Calculated properties

## tetragonal Co₄Pt₃(101) (I4/mmm), 7.9 Å slab
PBEsol+DMFT results
Sommerfeld coefficient: 187.74 mJ/(mol K²)

## orthorhombic MgLa₂Co₂ (Cmmm), +2.4% axial strain in the [001] direction
PBEsol+DMFT results
Sommerfeld coefficient: 22.235 mJ/(mol K²)

## trigonal Hf₂Ti₂CN₃ (P3̄m1), with the lattice vectors of Hf₂Zr₂CN₃
PBEsol+DMFT results
Sommerfeld coefficient: 6.880 mJ/(mol K²)

## H2V2O5 (C2/m), -2.4% biaxial strain in the (001) plane
PBEsol+DMFT results
Sommerfeld coefficient: 41.841 mJ/(mol K²)